compound	symmetry	system	theory	surface ionization potential [eV]
Ag3PdF7(110)	Cm	top layer Ag, then F, from the bulk band edges	r²SCAN	7.26
BaVSn2F8(010)	P-1	film 5.5 angstroms in thickness	GGA-PBEsol	2.93
Mg2MnCl6	C2/m	sheet, 1L nanosheet	HISS	8.54
YCuO3(111)	Pbcm	top layer O, then CuO2, from the bulk band edges	r²SCAN	6.48
luzonite-type InGa3P4(110)	-	top layer InGaP2, then P, from the bulk band edges	HSE06	5.57
Ag2HgGeTe4(112)	I-4	top layer 3 Te, then Ag2HgGe, from the bulk band edges	HSE06	5.51
C6H4O4N2·H2O	P-1	(10-2) surface	r2SCAN+rVV10	6.56
CsAuS(010)	Cmcm	film 8.4 angstroms in thickness	GGA-PBEsol	3.71
La2(CN2)3(100)	C2/m	-	r2SCAN+rVV10	5.24
BaSr5Te6(131)	C2/m	top layer BaSr5Te6, then BaSr5Te6, from the bulk band edges	HSE06	4.85
KC6HO4Cl2·2H2O(011)	P21/c	top layer H (out of CHO), then O (out of CHO), H2Cl (out of C2H2OCl), H, half a plane of O, C2O (out of C2H2OCl), HO, CH (out of CHO), C, 2 O, HO, C2HCl, CO (out of CHO) and KO, from the bulk band edges	HSE06	6.39
RbScS2	R-3m	(10-14) surface	r²SCAN	4.63